First-principles data

KRu₂P₂ in I4/mmm, No. 139
functional: r2SCAN+rVV10
unit cell volume: 196.8 Å³
number of atoms in the cell: 10

Be₃CdZn₃Te₇ in R3m, No. 160
functional: r2SCAN+D3(BJ)-ATM
unit cell volume (hexagonal axes, Z = 3): 1114 Å³
volume per atom: 26.51 Å³

CdBeTiSe₄ in I-4, No. 82
functional: DFT-LDA
unit cell volume: 327.2 Å³
number of formula units Z: 2

LaMoN3 in R3c
functional: r2SCAN+D4
unit cell volume (hexagonal axes): 389.7 Å³
number of formula units Z: 6

HfSHBr in R3m, No. 160
functional: HSE06+D3
unit cell volume (hexagonal axes, Z = 3): 212.3 Å³

Zr₄FeNi in I422, No. 97
functional: mBEEF
unit cell volume (12 atoms): 219.8 Å³

LaTa₃O₉ in Pnma, No. 62
functional: HSE06 hybrid DFT
unit cell volume: 632.3 Å³
number of atoms in the cell: 52
volume per atom: 12.16 Å³

GdAlO₃ (gadolinium aluminate) in P3m1, No. 156
functional: PBE+D3(BJ)
unit cell volume: 61.55 Å³
number of formula units Z: 1
volume per atom: 12.31 Å³

Mg₂TaN₃ in C2/m, No. 12
functional: HSE06 hybrid DFT
unit cell volume (24 atoms): 248.4 Å³
volume per atom: 10.35 Å³

GaAl₃N₄ in I-42m, No. 121
functional: r2SCAN meta-GGA
unit cell volume: 170.6 Å³
number of formula units Z: 2

rocksalt strontium sulfide
functional: DFT (PBE)
unit cell volume: 222.7 Å³
number of formula units Z: 4

Nb₂Co in I4/mcm, No. 140
functional: HSE06 hybrid DFT
unit cell volume (12 atoms): 182.1 Å³

SrSiO₃ (strontium metasilicate) in P2₁2₁2₁, No. 19
functional: r2SCAN+rVV10
unit cell volume (Z = 4): 279.4 Å³

Bi2Te3 in R-3c
functional: PET-OMat-S+D3(BJ) (machine-learned potential)
unit cell volume (hexagonal axes, Z = 6): 1123 Å³
volume per atom: 37.45 Å³

TaSbO₄ in I4₁/amd, No. 141
functional: r2SCAN+rVV10
unit cell volume: 356.4 Å³
number of formula units Z: 4

Mo3Ru4Al in Cmmm
functional: SOGGA
unit cell volume: 223.2 Å³
number of atoms in the cell: 16
volume per atom: 13.95 Å³

Ru₃Al₂Sn in P4/mmm, No. 123
functional: r2SCAN meta-GGA
unit cell volume: 85.74 Å³
number of atoms in the cell: 6
volume per atom: 14.29 Å³

TiW in P2₁/m, No. 11
functional: EAM (force field)
unit cell volume: 67.71 Å³
number of formula units Z: 2

LaPd in Cmcm, No. 63
functional: DFT (PBEsol)
unit cell volume (8 atoms): 196.3 Å³

AgMnAlTe₃ in Cm, No. 8
functional: PET-OMat-S+D3(BJ) (machine-learned potential)
remark: not the ground state
unit cell volume (12 atoms): 360.5 Å³

YNiPb in Pnma, No. 62
functional: r2SCAN meta-GGA
unit cell volume: 253.2 Å³
number of atoms in the cell: 12

Sn₄P₅ in C2/m, No. 12
functional: DFT (PBEsol)
unit cell volume: 386.2 Å³
number of formula units Z: 2

Ga₄N₃P in Cm, No. 8
functional: DFT (PBEsol)
unit cell volume: 213.4 Å³
number of formula units Z: 2
volume per atom: 13.34 Å³

O (oxygen) in Cmme, No. 67
functional: r2SCAN+D3(BJ)
unit cell volume: 94.32 Å³
number of atoms in the cell: 8
volume per atom: 11.79 Å³

gamma-Si3N4 in Fd-3m
functional: PET-OMat-S+D3(BJ) (machine-learned potential)
unit cell volume: 462.9 Å³
number of formula units Z: 8

Mg3Zn2CdTe6 in P31m
functional: DFT (PBEsol)
unit cell volume: 379.8 Å³
number of atoms in the cell: 12

LaSbF₈ in P-1, No. 2
functional: r2SCAN meta-GGA
unit cell volume: 423.0 Å³
number of atoms in the cell: 20

Ti2TcFe in P4/mmm
functional: r2SCAN meta-GGA
unit cell volume: 56.48 Å³
number of formula units Z: 1
volume per atom: 14.12 Å³

BeZnB4C4 in Pm
functional: r2SCAN meta-GGA
unit cell volume: 87.90 Å³
number of atoms in the cell: 10
volume per atom: 8.790 Å³

Cs₂CaZnBr₆ in Fm-3m, No. 225
functional: DFT (PBE)
unit cell volume (Z = 4): 1378 Å³

ordered ZrPtS₃Te₀.₅Se₀.₅ in Cm, No. 8
functional: rev-vdW-DF2
remark: doubtful: it relaxed to a cell whose proportions differ from the given one's by over 8%
unit cell volume: 528.8 Å³
number of atoms in the cell: 24

TiTaB₂ in Amm2, No. 38
functional: SevenNet-l3i5 (machine-learned potential)
unit cell volume: 88.12 Å³
number of formula units Z: 2
volume per atom: 11.02 Å³